{"formula": "cubic YB6", "sg": "Pm-3m, cubic", "xc": "RPBE", "volume of the unit cell (7 atoms) [Å³]": 70.21, "volume per atom [Å³]": 10.03}
{"formula": "hexagonal AgCu2Pt", "sg": "P-6m2, hexagonal", "xc": "DFT (PBEsol)", "cell volume V [Å³]": 55.10, "number of atoms in the cell": 4}
{"formula": "tetragonal Y6Ru4ZnCd", "sg": "P4/mmm, tetragonal", "xc": "DFT (r2SCAN)", "unit-cell volume [Å³]": 508.7, "number of formula units Z": 2}
{"formula": "cubic TaMo", "sg": "Pm-3m, cubic", "xc": "MS2", "cell volume [Å³]": 32.79, "number of atoms in the cell": 2}
{"formula": "Pb2HfSnO6", "sg": "Pmm2", "xc": "DFT (PBE)", "unit-cell volume [Å³]": 143.9, "number of atoms in the cell": 10}
{"formula": "rhombohedral Al3BP4", "sg": "R3m, rhombohedral", "xc": "DFT (PBEsol)", "unit cell volume (hexagonal axes) [Å³]": 437.7, "number of atoms in the cell": 24}
{"formula": "monoclinic HfTiNbN3", "sg": "C2, monoclinic", "xc": "PET-OMAD-S (machine-learned potential)", "cell volume (12 atoms) [Å³]": 125.6}
{"formula": "rhombohedral Fe3Ir2", "sg": "R-3m, rhombohedral", "xc": "DFT (r2SCAN)", "volume of the unit cell (hexagonal axes, 15 atoms) [Å³]": 197.2, "volume per atom [Å³]": 13.15}
{"formula": "cubic NaCsGeF6", "sg": "F-43m, cubic", "xc": "PBEsol+D3", "volume of the conventional unit cell (Z = 4) [Å³]": 603.7, "volume per atom [Å³]": 16.77}
{"formula": "hexagonal MgPtTlSi", "sg": "P6_3mc, hexagonal", "xc": "DFT (PBE)", "cell volume V (Z = 2) [Å³]": 185.3}
{"formula": "orthorhombic Pt3Cu", "sg": "Pmmm, orthorhombic", "xc": "AM05", "cell volume (Z = 1) [Å³]": 56.61}
{"formula": "LaIr3Ni2", "sg": "P6/mmm", "xc": "DFT (r2SCAN)", "unit cell volume (Z = 1) [Å³]": 97.22, "volume per atom [Å³]": 16.20}
{"formula": "Al3P2As", "sg": "P-4m2", "xc": "SCAN+rVV10", "cell volume [Å³]": 253.3, "number of atoms in the cell": 12}
{"formula": "orthorhombic NaO", "sg": "Cmce, orthorhombic", "xc": "DFT (r2SCAN)", "conventional cell volume (16 atoms) [Å³]": 203.6}
{"formula": "tetragonal SrYAl4", "sg": "I-4m2, tetragonal", "xc": "r2SCAN+SOC", "unit-cell volume (12 atoms) [Å³]": 298.1}
{"formula": "orthorhombic PbCdSnF6", "sg": "Cmcm, orthorhombic", "xc": "r2SCAN+rVV10", "unit cell volume [Å³]": 578.2, "number of atoms in the cell": 36}